Calculated properties

Rb2ZrClI3Br2 [Cm], +3% uniaxial strain along [001] | PBEsol | volume per atom 37.7 Å³/atom
Ca$_{2}$FeAl$_{2}$Si$_{3}$O$_{13}$ [P2$_{1}$/m] | r2SCAN+U | convex hull distance ΔE$_{hull}$ 58 meV atom⁻¹ | volumetric mass density 3.47 g/cm³
intermetallic ReFeNi$_{2}$ [Pmma] | r2SCAN | volumetric mass density 12.62 g/cm³ | energy relative to competing phases 140 meV atom⁻¹ | cohesive energy E$_{c}$ 5.36 eV per atom | DOS at the Fermi level 0.80 per eV per atom
ytterbium gallium germanide YbGa$_{4}$Ge$_{2}$ [I4cm] | r2SCAN | D(E$_{F}$) with spin-orbit interaction 0.46 per eV per atom